Calculated properties

1. Pm-3m BaZrO3(100) on Fm-3m VN(100): r²SCAN+rVV10 (remark: carriers leaked into the film; this method missed its lab check) out-of-plane optical permittivity ε∞,⊥ of the film 4.53